crystal; symmetry; case; theory; result
interface of In₀.₄₃₇₅Ga₀.₅₆₂₅As₀.₉₃₇₅Sb₀.₀₆₂₅ with Al₀.₇₅Ga₀.₂₅As₀.₃₇₅Sb₀.₆₂₅ grown on InP(001); -; -; HSE06 + SOC; "electron barrier from the first layer into the second 0.980 eV; hole barrier from the first layer into the second -0.110 eV; computed first layer's gap 0.539 eV; computed second layer's gap 1.41 eV"
tetragonal YCoRh₂B; P4/mmm; -; r²SCAN + SOC; spin magnetisation 0.17 T
rhombohedral Mg₂NiAu₃; R3̄m; -; r2SCAN; lowest optical phonon at the zone centre (negative if imaginary) -38.88 cm⁻¹
Mg3Rh4Si; R-3m; -; r2SCAN; "width of hyperbolic range 0.00 eV; mean interband ε2 from 800 to 2500 nm 23"
cubic ordered Mg₀.₇₅Zn₀.₂₅O; Pm3̄m; Al replacing Zn (Al_Zn), in the growth that favours it most; r²SCAN with HSE06 band edges; "formation energy with Fermi level at valence band top (charge +1) -2.34 eV; formation energy with Fermi level at valence band top (charge 0) 1.83 eV"
rhombohedral RbCa₂O₆I; R3̄; -; SevenNet-l3i5 (machine-learned potential); "shear modulus (Hill average) 32.58 GPa; Young's modulus (Hill average) 82.93 GPa; elastic constant C11 116.9 GPa; elastic constant C12 48.56 GPa; elastic constant C13 24.29 GPa; elastic constant C33 120.5 GPa"
tetragonal Ce₄PaO₁₀; I4/mmm; -; r2SCAN; "reflectance (450 nm) 27 %; reflectance (550 nm) 21 %; reflectance (633 nm) 19 %; reflectance (650 nm) 19 %"
monoclinic Sr₂Pt₂Zn; C2/c; -; r2SCAN; "interband ε2 (0.5 eV) 50; interband ε2 (0.75 eV) 38; interband ε2 (1 eV) 29; interband ε2 (1.25 eV) 22; interband ε2 (1.5 eV) 16; interband ε2 (2 eV) 13"